* Mg2Ga2Se4S in P-3m1: r²SCAN+rVV10 E_form -1.08 eV per atom
* AsCa2SbZn in P21/m: r²SCAN+rVV10 energy above the convex hull 68 meV atom⁻¹, energy of cohesion 3.39 eV per atom, crystal density 4.17 g/cm^3, spin-orbit-corrected formation energy per atom -0.992 eV per atom
* As2Pd7Sb2Zn in I4/mmm: r2SCAN 4d-projected electron count per Pd site in the occupied bands 9.3, centroid of the occupied Pd 4d PDOS (EF = 0) -3.13 eV, 3d-projected electron count per Zn site in the occupied bands 10, centroid of the occupied Zn 3d PDOS (EF = 0) -6.88 eV, 5s-projected electron count per Sb site in the occupied bands 1.7, centroid of the occupied Sb 5s PDOS (EF = 0) -9.23 eV
* SrBOF3 in P21/c, at 600 K: r2SCAN a-axis phonon thermal conductivity κph 1.1 W m⁻¹ K⁻¹, lattice thermal conductivity along the b axis 0.89 W m⁻¹ K⁻¹, c-axis lattice thermal conductivity 2.4 W m⁻¹ K⁻¹
* La2MnO2Se2 in Cmc21: r²SCAN and HSE06 total (electronic + ionic) dielectric constant 21.2
* C21H21ClO3Sn in R3: r²SCAN+rVV10 mean Bader charge on tin atoms 1.71 e, mean Bader charge on hydrogen atoms 0.06 e, mean Bader charge on carbon atoms 0.05 e, mean Bader charge on oxygen atoms -1.16 e, mean Bader charge on chlorine atoms -0.63 e
* ordered Mg0.25Hg0.75Te in P-43m, Hg self-interstitial: r²SCAN+rVV10 with HSE06 band edges (remark: further charges may be stable) (2+/0) thermodynamic transition level above the valence band edge 0.75 eV, (2+/0) thermodynamic transition level below the conduction band edge 0.02 eV
* C2CuGaNb4 in P-6m2: r2SCAN 4p-projected electron count per Ga site in the occupied bands 2.1, centroid of the occupied Ga 4p PDOS (EF = 0) -2.99 eV, 2p-projected electron count per C site in the occupied bands 3.1, centroid of the occupied C 2p PDOS (EF = 0) -4.68 eV
* MnCo5 in P-62m: PBEsol (remark: doubtful) lattice constant a 4.251 angstrom, lattice parameter c 3.914 angstrom, crystal density 9.476 g/cm^3, nearest-neighbor distance averaged over all atoms 2.414 angstrom
* CaLa2Zn in P4/mmm: r2SCAN atomic volume 34.0 Å3/atom
* C19H14ClCuN3O in P-1: r²SCAN+rVV10 energy above the convex hull 256 meV atom⁻¹, energy of cohesion 5.20 eV per atom, crystal density 1.63 g/cm^3
* ordered Si0.5Ge0.25Sn0.25 in Fmm2, at 2 GPa: r2SCAN longest Sn–neighbour distance in the first coordination sphere 2.603 angstrom, dilatation ΔV/V -2.772 %
* NbO12P4 in C2/c: r2SCAN calculated min. direct gap 0.98 eV
* RuTiZr in Cmcm: r2SCAN mean Bader basin volume V_Bader of Zr 14.9 Å^3, mean Bader basin volume V_Bader of Ti 13.5 Å^3, mean Bader basin volume V_Bader of Ru 23.3 Å^3
* C2/m ZnV2O6(10-1) on Fm-3m LiCl(100): r²SCAN+rVV10 work of separation W_sep 0.350 J m⁻², d_min (film–substrate) 2.01 angstrom, interfacial dipole energy 0.583 eV
* AlGa3P3Sb in P3m1: PET-MAD-S 1.6 (machine-learned potential) lowest zone-center optical phonon frequency (negative if imaginary) 49.71 1/cm, direction-averaged lattice contribution to the thermal conductivity at room temperature 23.23 W m⁻¹ K⁻¹, κph(300 K) perpendicular to the c axis 28.26 W m⁻¹ K⁻¹, lattice thermal conductivity parallel to c (300 K) 13.17 W m⁻¹ K⁻¹, average κL at room temperature (isotopically pure) 23.79 W m⁻¹ K⁻¹
* Al20.6Hf15Sr1.9O62.6 glass: r²SCAN+rVV10 (remark: a learned potential made the glass) electronic dielectric constant 3.49, εs 13.0
* Mn6Ni16P7 in Fm-3m: r2SCAN E_form -0.53 eV per atom
* Fe2O12Se4Sr in P2/m: r²SCAN+U stiffness coefficient c44 24.4 GPa, stiffness coefficient c55 39.0 GPa, stiffness coefficient c66 23.0 GPa, stiffness coefficient c15 -13.9 GPa, stiffness coefficient c25 0.1 GPa, stiffness coefficient c35 9.3 GPa
* ordered Ge0.75Si0.25O2 in P3221: GW (G0W0 from r²SCAN) calculated min. direct gap 7.38 eV, renormalisation factor Z at the valence-band maximum 0.80, quasi-particle pole strength at the conduction band bottom 0.85, calculated Eg (with SOC) 7.32 eV, calculated smallest same-k valence-to-conduction gap with SOC 7.38 eV
* MnSe4Sn in P2/m: r²SCAN+rVV10 stiffness coefficient c44 9.0 GPa, stiffness coefficient c55 6.5 GPa, stiffness coefficient c66 38.7 GPa, stiffness coefficient c15 0.7 GPa, stiffness coefficient c25 -2.0 GPa, stiffness coefficient c35 0.5 GPa
* C14H18Cl2N2O2 in P-1: r²SCAN+rVV10 2p-projected electron count per N site in the occupied bands 3.7, DOS-weighted average of E − E_VBM over occupied N 2p states -6.01 eV, 3p-projected electron count per Cl site in the occupied bands 5.2, DOS-weighted average of E − E_VBM over occupied Cl 3p states -2.80 eV
* AuBrO3Se in P-1: r²SCAN+rVV10 dimensionless Fröhlich parameter α (electrons) 1.21, electron Fröhlich polaron binding energy E_pol 54.4 meV, large-polaron mass m_pol (electrons) 1.562 m_0, Fröhlich αh 1.82, binding energy of the large hole polaron 89.0 meV, total (electronic + ionic) dielectric constant used for polaron modeling 6.8
* Pd2Ti in I4/mmm, +3% uniaxial strain along [100], other dimensions held: WC average DOS within approximately ±0.2 eV of the Fermi level 0.705 states/eV per atom, mean Fermi velocity ⟨vF⟩ 3.207 10⁵ m/s